Simulation summary

Y2CH2 in No. 164 was studied in r2SCAN, where its stiffness matrix element C11 equals 210 GPa, its stiffness matrix element C12 equals 53.5 GPa, its stiffness matrix element C13 equals 49.1 GPa, its stiffness matrix element C33 equals 172 GPa, its stiffness matrix element C44 equals 65.3 GPa and its stiffness matrix element C14 equals 3.7 GPa.
Cu2CoSeO6 in No. 15 was studied in r²SCAN+U, where its oxygen 2p occupation number per atom equals 4.9 and its normalized first moment of the occupied O 2p projected density of states about the VBM equals -3.64 eV.
Within r2SCAN, Ti3V in Cmcm is found to have a Vzz(V) of 0.35 ×10²¹ V/m², a ηQ(V) of 0.58, a magnitude of CQ(V) of 0.434 MHz and a highest V NQR frequency of 0.090 MHz.
PuPb3 in No. 221 was studied in r2SCAN, where its free-carrier plasma frequency equals 3.80 eV, its rms band velocity at the Fermi level equals 3.52 ×10⁵ m/s and its λ × ρ0 equals 14.6 ×10⁻¹⁶ Ω m².
Within HSE06, C20H20CoN2O8 in P-1 is found to have a calculated band-gap energy of 2.63 eV.
Within r2SCAN, the (0001) Gd5Rh11 surface in No. 156 is found to have an E_surf of 1.79 J m-2.
Within MACE-MPA-0 (machine-learned potential), LiMgPtBi in No. 216 (remark: without LO-TO splitting) is found to have an ω_max(Γ) of 249 1/cm.
BaPu2O4 in No. 227 was studied in r2SCAN, where its magnetic moment on the plutonium atom equals 4.40 Bohr magnetons and its magnetic moment on the oxygen atom equals -0.04 Bohr magnetons.
Within DD-RSH-CAM, rhombohedral Ca3SiO5 in No. 160 ((10-10) biaxial strain, ε = -3.6%) is found to have a calculated band-gap energy of 6.63 eV.
the (01-12) MgZr(BO3)2 surface in No. 148 was studied in r2SCAN, where its surface ionization potential equals 8.04 eV.
DyWB4 in No. 55 (at a temperature of 600 K) was studied in r2SCAN, where its lattice thermal conductivity κL equals 15 W/(m·K), its lattice thermal conductivity κ_pure of isotopically pure material equals 16 W/(m·K), its lattice contribution to the thermal conductivity with 100 nm grains equals 8.0 W/(m·K), its lattice contribution to the thermal diffusivity equals 4.3 mm²/s, its isochoric heat capacity Cv equals 3.47 MJ/(m³ K) and its heat-capacity-weighted anharmonic linewidth (% of frequency) equals 0.94.
Within r2SCAN, the (100) ScAg2Al surface in No. 225 (top layer 2 Ag, then ScAl and, on the other side, top layer ScAl, then 2 Ag) is found to have an average surface energy of the two slab faces of 1.44 J m-2 and a mean surface stress (fxx + fyy)/2 (tension positive) of 2.3 N/m.
Hg3SiTe2F6 in No. 12 was studied in r²SCAN+rVV10, where its Vzz(Te) equals 14.7 ×10²¹ V/m² and its ηQ(Te) equals 0.96.
ZrTi2Co2 in No. 36 was studied in r2SCAN, where its bare Drude plasma energy equals 2.32 eV, its minimum Drude plasma frequency over polarization directions equals 1.90 eV, its lowest plasmon excitation energy equals 15.87 eV, its solar absorptance at zero transmittance equals 43 %, its VLT (10 nm film) equals 17 % and its width of the hyperbolic region equals 0.00 eV.
Fe_Be in BeCN2 in No. 119 (atomic chemical potentials pinned by the products of host decomposition) was studied in r²SCAN with HSE06 band edges (remark: further charges may be stable), where its defect formation enthalpy with the Fermi energy at midgap equals 1.11 eV.
Within SevenNet-l3i5+D3(BJ) (machine-learned potential), Cu2ZnGeS3Te in No. 8 (+4.5% [001]/[010] shear strain) is found to have a lowest optical phonon frequency at Γ (imaginary shown as negative) of 59.98 1/cm.
Within r2SCAN, the (001) FeCoP surface in No. 62 (top layer Fe, then P) is found to have an atom-projected moment m of the Fe atoms closest to the surface of 2.82 Bohr magnetons.
Vac_Nb⁰ (8-fold site) in Nb8V in No. 139 (supercell of 27 atoms, under vanadium-rich conditions) was studied in PBEsol, where its formation energy E_f equals 2.79 eV.
TaFe2B2 in No. 139 was studied in r2SCAN, where its magnetic moment on the iron atom equals 2.16 Bohr magnetons and its magnetic moment on the boron atom equals -0.04 Bohr magnetons.
Fe2PtGe in P4/mmm was studied in r2SCAN, where its E_f equals -0.17 eV atom⁻¹.
Ni7Sn in No. 187 was studied in r²SCAN+rVV10, where its N(E) within ~0.2 eV of EF equals 1.222 states/eV per atom, its spin polarization around the Fermi energy equals -69.90 % and its maximum site-projected spin moment equals 0.796 Bohr magnetons.
NH4At2 in No. 137 was studied in r²SCAN+rVV10, where its magnetic moment equals 0.03 μB/atom.
LaNiRh2B in No. 123 was studied in r2SCAN, where its g(EF) equals 0.13 per eV per atom.
Within r²SCAN+rVV10 and r²SCAN, Ca(SCN)2·4H2O in No. 154 is found to have a stiffness matrix element C11 of 36.4 GPa, a stiffness matrix element C12 of 23.3 GPa, a stiffness matrix element C13 of 16.5 GPa, a stiffness matrix element C33 of 35.7 GPa, a stiffness matrix element C44 of 14.2 GPa and a stiffness matrix element C14 of -0.7 GPa.